Formula & Space group & Method & Result \\
\hline
LiNbO3-type O$_3$PbZn & - & r2SCAN & volume of the unit cell (hexagonal axes) 366.6 Å³; number of atoms in the cell 30 \\
defect chalcopyrite CdGa$_2$Te$_4$ & - & LDA & volume of the unit cell (14 atoms) 421.8 Å³; volume per atom 30.13 Å³ \\
antiperovskite InLa$_3$N & - & r2SCAN+SOC & volume of the unit cell (5 atoms) 135.8 Å³ \\
monoclinic Br$_2$Cl$_3$Tl$_5$ & C2/m & HSE06 & volume of the unit cell 728.0 Å³; number of formula units Z 2 \\
rhombohedral AlAs$_2$Ga$_3$P$_2$ & R3m & PBEsol & volume of the unit cell (hexagonal axes, 24 atoms) 514.2 Å³ \\
hexagonal CoMo$_2$Ru$_3$ intermetallic & P-6m2 & PBEsol & volume of the unit cell 81.49 Å³; number of formula units Z 1 \\
cubic Kr & Fm-3m & rVV10 & volume of the unit cell (4 atoms) 168.9 Å³; volume per atom 42.23 Å³ \\
AgCu$_{2}$AsTe$_{4}$ & Pmn2$_{1}$ & MACE-MPA-0 (machine-learned potential) & volume of the unit cell 462.7 Å³; number of formula units Z 2; volume per atom 28.92 Å³ \\
K2Ba3SrCa2 & R3m & PBE & volume of the unit cell (hexagonal axes) 1404 Å³; number of formula units Z 3 \\
tetragonal MgIr$_2$Ga$_2$ intermetallic & P4/mbm & r2SCAN & volume of the unit cell (10 atoms) 150.8 Å³; volume per atom 15.08 Å³ \\
CdSnPAs & I212121 & HSE06 & volume of the unit cell 430.2 Å³; number of atoms in the cell 16 \\
cubic AgZn$_3$ intermetallic & Pm-3m & r2SCAN & volume of the unit cell (Z = 1) 59.16 Å³ \\
orthorhombic cerium uranium oxide (Ce$_2$UO$_6$) & Immm & r2SCAN+U & volume of the unit cell (18 atoms) 244.4 Å³ \\
tetragonal HfZr$_2$Ag intermetallic & P4/mmm & HISS & volume of the unit cell (4 atoms) 86.96 Å³ \\
monoclinic CdFH$_2$O$_3$Tl & P2$_1$ & HSE06+D3 & volume of the unit cell 178.9 Å³; number of atoms in the cell 16; volume per atom 11.18 Å³ \\
tetragonal B$_2$LaPRh$_2$ & I4/mmm & HSE06 & volume of the unit cell 178.6 Å³; number of atoms in the cell 12 \\
tetragonal hafnium nickel germanide (Hf$_4$NiGe) & I422 & PBEsol & volume of the unit cell (12 atoms) 217.5 Å³; volume per atom 18.13 Å³ \\
trigonal cesium lead thallium bromide (CsPbTlBr$_6$) & P312 & r2SCAN & volume of the unit cell (9 atoms) 394.3 Å³ \\
tetragonal niobium tungsten boride (NbW$_3$B$_4$) & P4/mmm & r2SCAN & volume of the unit cell 90.24 Å³; number of atoms in the cell 8; volume per atom 11.28 Å³ \\
trigonal Ru$_3$CuAl$_2$ intermetallic & P3m1 & mBEEF & volume of the unit cell (6 atoms) 79.97 Å³ \\
monoclinic GaSe$_2$Tl & - & HSEsol & volume of the unit cell 1770 Å³; number of atoms in the cell 64 \\
monoclinic HO$_2$Tl$_3$ & C2/m & r2SCAN+rVV10 & volume of the unit cell 495.1 Å³; number of atoms in the cell 24 \\
cubic perovskite CsCaCl3 & Pm-3m & HSE06 & volume of the unit cell (5 atoms) 161.4 Å³ \\
monoclinic lanthanum vanadium nitride (La$_6$VN) & P2/c & r2SCAN & volume of the unit cell 497.9 Å³; number of atoms in the cell 16 \\